Computed values

[DFT-r2SCAN] SrRh6Sn3P [No. 187]: conventional cell volume = 191.6 Å³, number of atoms in the cell = 11
[SCAN] Nb4InC2P [No. 187]: cell volume (Z = 1) = 118.7 Å³, volume per atom = 14.84 Å³
[r²SCAN+rVV10] Ag2PtS3 [No. 12]: conventional cell volume = 474.0 Å³, number of atoms in the cell = 24
[r²SCAN+U] MnI2 [Pnnm]: unit-cell volume (Z = 2) = 208.0 Å³, volume per atom = 34.67 Å³